Simulation summary

At the hybrid DFT (HSE06) level, Al on Hf's site next to La on Hf's site in HfZrO4 (Pc) (an ordered alloy) shows a binding energy (positive if they attract) (Fermi level at mid-gap) of 0.18 eV and a binding energy (positive if they attract) (Fermi level at the conduction band's bottom) of 0.18 eV. According to r2SCAN+rVV10, C11H12N4O (P-1) has a volume of 8.9 Å³ per atom. At the PET-OMat-S (machine-learned potential) level, an iodine dopant on a sulfur site (site 1 of 5) in Hf3Ta2S5Se5 (P3m1) (1 in 15) (remark: doubtful: it includes the strain energy of another functional's geometry) shows a substitution energy of 0.48 eV. According to HSE06 with spin–orbit coupling, CaGaN (P4/nmm) has a undoped Seebeck coefficient (a, 300 K) of -4 μV/K, a undoped Seebeck coefficient (a, 600 K) of -9 μV/K, a undoped Seebeck coefficient (a, 900 K) of -13 μV/K, a undoped Seebeck coefficient (c, 300 K) of 3 μV/K, a undoped Seebeck coefficient (c, 600 K) of 6 μV/K and a undoped Seebeck coefficient (c, 900 K) of 8 μV/K. At the DFT (r2SCAN) level, K2NaLiS2 (Ibam) shows an electrons per atom (filled shells, K 3p) of 6.0, a band centre from the valence band top (filled shells, K 3p) of -13.30 eV, an electrons per atom (filled shells, S 3p) of 5.4 and a band centre from the valence band top (filled shells, S 3p) of -0.76 eV. At the DFT (PBEsol) level, La2Rh4FeNiB2 (I4/mmm) shows a lowest optical phonon at the zone centre (negative if imaginary) of 56.41 cm⁻¹. At the r2SCAN+U level, Rb4NaNp3O12 (I4/mmm) shows a field gradient Vzz (Rb) of 2.13 ×10²¹ V/m², a field gradient's asymmetry (Rb) of 0.00, a quadrupole coupling size (Rb) of 6.89 MHz, a highest NQR line (Rb) of 3.44 MHz, a field gradient Vzz (Na) of 0.081 ×10²¹ V/m² and a field gradient's asymmetry (Na) of 0.00. According to DFT (r2SCAN), LaVS3 (Pnma) has a shear modulus of 52.9 GPa, a Young's modulus of 133 GPa, a Poisson ratio of 0.25, a density of 4.77 g/cm³, a hydrostatic bulk modulus of 90.0 GPa and a universal anisotropy index of 0.15. At the DFT (r2SCAN) level, LaCuAgSi2 (I-4m2) shows a plasma frequency of 4.60 eV, a rms Fermi velocity of 7.43 ×10⁵ m/s, a resistivity times mean free path of 17.8 ×10⁻¹⁶ Ω m², a lowest plasma frequency of 4.53 eV, a highest plasma frequency of 4.63 eV and a resistivity times mean free path along best axis of 16.1 ×10⁻¹⁶ Ω m². According to DFT (r2SCAN), MgNiRuGe (F-43m) (remark: metallic, and in good metals electrons carry most of the heat) has a bulk over shear modulus of 2.69, a longitudinal sound speed of 5.62 km/s, a transverse sound speed of 2.80 km/s, a mean sound speed of 3.14 km/s, a Debye temperature of 396 K and a minimum lattice thermal conductivity of 1.1 W/(m K). According to DD-RSH-CAM, a nitrogen dopant on an oxygen site in SrSnSi3O9 (P-6c2) (site 6k at 0.42 0.29 0.25) has a transition level above valence band (0/-1) of 4.67 eV and a transition level below conduction band (0/-1) of 3.63 eV. According to r2SCAN+rVV10, Zn(H2PO4)2·2H2O (P21/c) has a highest phonon frequency of 3406 cm-1, a highest longitudinal phonon frequency at gamma of 3406 cm-1, a mean phonon frequency of 928 cm-1, a Debye temperature of the mean phonon frequency of 1779 K, a widest phonon gap of 1094 cm-1 and a zero point energy of 172.5 meV/atom.